{"compound": "orthorhombic SnSr3Te4", "space_group": "Fmm2", "method": "r2SCAN+rVV10 with independent particles and HSE06's gap, at long wavelengths", "long-wave birefringence by independent particles": 0.182, "long-wave refractive index by independent particles": 2.82}
{"compound": "tetragonal ZnCdGe2As4", "space_group": "I-4", "method": "r2SCAN with independent particles and r2SCAN's gap, at long wavelengths", "long-wave birefringence by independent particles": 0.102, "long-wave refractive index by independent particles": 3.87}
{"compound": "zinc(II) oxide", "lab value": "size of the birefringence = 0.016 (zincite, at 589 nm, natural crystal, 99.63% ZnO), refractive index = 2.029 (wurtzite, 300 K, one of two principal indices)", "method": "r2SCAN+rVV10 with independent particles and HSE06's gap, at long wavelengths", "long-wave birefringence by independent particles": 0.010, "long-wave refractive index by independent particles": 1.95}
{"compound": "KSnAs", "space_group": "P63mc", "method": "r2SCAN+rVV10 with independent particles and r2SCAN+rVV10's gap, at long wavelengths", "long-wave birefringence by independent particles": 0.391, "long-wave refractive index by independent particles": 3.10}
{"compound": "monoclinic boron disulfide", "space_group": "P2_1/c", "method": "r2SCAN with independent particles and HSE06's gap, at long wavelengths", "long-wave birefringence by independent particles": 0.638, "long-wave refractive index by independent particles": 2.08}
{"compound": "Li4CdP2", "space_group": "R3m", "method": "r2SCAN+rVV10 with independent particles and r2SCAN+rVV10's gap, at long wavelengths", "long-wave birefringence by independent particles": 0.006, "long-wave refractive index by independent particles": 2.88}
{"compound": "CaAsO2Cl", "space_group": "P21/m", "method": "r2SCAN with independent particles and HSE06's gap, at long wavelengths", "long-wave birefringence by independent particles": 0.157, "long-wave refractive index by independent particles": 1.87}
{"compound": "trigonal TiRbIO6", "space_group": "P312", "method": "r2SCAN with independent particles and G0W0's gap, at long wavelengths", "long-wave birefringence by independent particles": 0.116, "long-wave refractive index by independent particles": 1.78}
{"compound": "hexagonal CuNaS", "space_group": "P6_3/mmc", "method": "r2SCAN+rVV10 with independent particles and HSE06's gap, at long wavelengths", "long-wave birefringence by independent particles": 0.430, "long-wave refractive index by independent particles": 2.39}